Formula	Symmetry	System	Theory	Remark	Result
P42/mnm RuO2(110) on Immm V3B4(110)	-	-	r2SCAN+rVV10	-	ideal work of separation 3.77 J m-2; minimum distance across the interface d_min 1.42 Å; work function difference (RuO2 minus V3B4) 0.679 eV
iron nickel boride FeNiB	Ima2	-	r2SCAN meta-GGA	-	Js 1.21 T; spin polarisation at the Fermi level -56 %
intermetallic La8MgCo4	C2/m	-	r2SCAN meta-GGA	-	intraband plasma frequency 2.07 eV; RMS Fermi velocity 2.45 ×10⁵ m/s; product of resistivity and mean free path 30.3 ×10⁻¹⁶ Ω m²; ωp,min 1.69 eV; ωp,max 2.43 eV; product of resistivity and electron mean free path along the most favourable axis 22.8 ×10⁻¹⁶ Ω m²
a-Si–Se (50 at.% Si and 50 at.% Se)	-	-	r2SCAN+rVV10	a learned potential made the glass; its conductivities tend to be high	Cahill–Pohl κ_min at 300 K 0.44 W/m-K; high-temperature minimum thermal conductivity (Cahill model) 0.46 W/m-K; speed of sound (longitudinal) 3.47 km s⁻¹; S-wave velocity 2.01 km s⁻¹
intermetallic Sc3Sn	Pm-3m	(111)-oriented surface, 5.1 Å thick	rev-vdW-DF2	-	computed E_gap 0.00 eV
intermetallic La3Mg7Zn4	C2/m	-	r2SCAN meta-GGA	metallic, and in good metals electrons carry most of the heat	B/G 2.20; longitudinal sound velocity 4.20 km s⁻¹; speed of sound (transverse waves) 2.23 km s⁻¹; average acoustic velocity 2.50 km s⁻¹; characteristic Debye temperature Θ 259 K; minimum lattice contribution to the thermal conductivity 0.58 W/m-K
intermetallic PdAuZn	I4mm	-	r2SCAN meta-GGA	-	interband imaginary permittivity ε″ at 3 eV 6.5; interband imaginary permittivity ε″ at 5 eV 5.2
NaCuZnSiS4	I-4	Ni_{Cu} center	the study of a defect (r2SCAN, against HSE06's band edges)	-	E_f(defect) at EF = (EV + EC)/2 for the most favorable chemical potentials 0.52 eV
sulvanite-type copper tantalum telluride	-	-	r2SCAN+rVV10	-	−ΔE_rxn for O2 uptake 7.22 eV per molecule; O2 mass uptake (step 1) 4.5 %
intermetallic Ti4Mn3Co	Pmmm	-	r2SCAN with spin–orbit coupling	-	magnetic anisotropy field HK 0.12 T; dimensionless magnetic hardness (κ) 0.42; upper limit of the energy product 20 kJ/m³; spin-only magnetisation 0.33 T
Fdd2 Ag2O3 (110) on a P6_3/mmc InSe (0001) substrate	-	-	r2SCAN+rVV10	-	ideal work of separation 1.12 J m-2; minimum distance across the interface d_min 1.75 Å; interface dipole Δ 1.93 eV
GaSiTe3	P-31m	-	r2SCAN+rVV10	-	total magnetic moment per atom 0.00 μ_B/atom
C6H15Cl3N3P3	P-1	-	r2SCAN+rVV10	-	computed Eg^dir 3.38 eV
zirconium copper arsenide Zr2CuAs4	P-4m2	+1.5% (001) biaxial strain, out-of-plane dimension fixed	MACE-MPA-0 (machine-learned potential)	without LO-TO splitting	highest Γ-point phonon frequency 199 cm-1
P4/nmm ThOS (001)/P6_3/mmc WSe2 (0001) heterojunction	-	-	r2SCAN+rVV10 with HSE06 band edges	-	Ev(ThOS) - Ev(WSe2) -1.65 eV; Ec(ThOS) - Ec(WSe2) -1.22 eV
SbO2(OH)	Fdd2	-	r2SCAN meta-GGA	-	compression modulus 100 GPa
c-BN (110) with a Zn overlayer	-	-	r2SCAN with HSE06 band edges	this method failed its lab check	electron Schottky barrier 2.06 eV; hole Schottky barrier 3.72 eV
BaHfS3	Pnma	holes	r2SCAN with spin–orbit coupling	-	maximum PF/τ at 300 K 19 ×10¹⁰ W/(m K² s); maximum PF/τ at 600 K 41 ×10¹⁰ W/(m K² s); maximum PF/τ at 900 K 52 ×10¹⁰ W/(m K² s)
lithium copper bromide LiCu3Br4	I-42m	-	r2SCAN meta-GGA	-	volume per atom 23.1 Å^3/atom
Ag5S2F	Cm	-	r2SCAN meta-GGA	-	second-order elastic constant C46 -2.7 GPa
Cs2NaLuAt6	Fm-3m	-	HSE06 hybrid DFT	-	computed Eg^dir 3.43 eV; computed Eg^SOC 2.75 eV; computed direct band gap with SOC 2.75 eV
SrSbTeO6	P-31c	-	r2SCAN meta-GGA	-	antimony 5s occupation number per atom 0.7; centre of gravity of the occupied Sb 5s states with respect to the top of the valence band -10.05 eV; antimony 5p occupation number per atom 1.0; centre of gravity of the occupied Sb 5p states with respect to the top of the valence band -6.81 eV; tellurium 5s occupation number per atom 1.3; centre of gravity of the occupied Te 5s states with respect to the top of the valence band -10.11 eV
strontium palladium germanide SrPdGe2	Cmcm	-	r2SCAN meta-GGA	-	free-carrier plasma energy without interband screening 4.89 eV; minimum unscreened plasma energy over polarizations 3.20 eV; lowest bulk plasmon energy 12.80 eV; −ε1/ε2 at 633 nm 0.22; solar absorptance αs (opaque) 43 %; T_vis of a 10 nm film 42 %
RbKZn2BiAs	P3m1	-	r2SCAN+rVV10	-	CIELAB lightness 66; a* (CIELAB colour) -1; b* value -1; CIE 1976 a,b chroma 2